{"compound": "Y2Pt3Cu", "space_group": "P6_3/mmc, No. 194", "method": "DFT (PBEsol)", "conventional cell volume [Å³]": 211.9, "number of atoms in the cell": 12}
{"compound": "LiInCO4", "space_group": "Pnma, No. 62", "method": "DFT (PBEsol)", "unit cell volume [Å³]": 271.0, "number of atoms in the cell": 28}
{"compound": "HfZr3Bi2As2", "space_group": "P3m1, No. 156", "method": "DFT (r2SCAN)", "conventional cell volume [Å³]": 183.6, "number of formula units Z": 1}
{"compound": "CaPbSn2O6", "space_group": "Pmm2", "method": "DFT (r2SCAN)", "unit cell volume (10 atoms) [Å³]": 135.0, "volume per atom [Å³]": 13.50}
{"compound": "Ir2CuGa", "space_group": "Fm-3m, No. 225", "method": "DFT (r2SCAN)", "conventional cell volume [Å³]": 213.1, "number of atoms in the cell": 16}
{"compound": "Rb2MnV2O7", "space_group": "P42/mnm", "method": "r²SCAN+U", "conventional cell volume [Å³]": 874.1, "number of formula units Z": 4}
{"compound": "PtCu3Al6", "space_group": "P3m1, No. 156", "method": "EAM (force field)", "volume of the unit cell (10 atoms) [Å³]": 159.6}
{"compound": "ZrO2", "space_group": "P21/m", "method": "DFT (r2SCAN)", "unit cell volume [Å³]": 70.98, "number of formula units Z": 2}
{"compound": "SrCaF4", "space_group": "P4/mmm, No. 123", "method": "PET-MAD-S 1.6 (machine-learned potential)", "conventional cell volume (6 atoms) [Å³]": 89.07, "volume per atom [Å³]": 14.84}
{"compound": "TaNbC2", "space_group": "I41/amd", "method": "DFT (r2SCAN)", "volume of the unit cell [Å³]": 178.9, "number of formula units Z": 4, "volume per atom [Å³]": 11.18}
{"compound": "Ca3Mg7Sn4", "space_group": "C2/m, No. 12", "method": "DFT (r2SCAN)", "unit cell volume (28 atoms) [Å³]": 722.4, "volume per atom [Å³]": 25.80}
{"compound": "Fe2Pt3Pd3", "space_group": "P4mm, No. 99", "method": "EAM (force field)", "unit cell volume [Å³]": 111.1, "number of formula units Z": 1}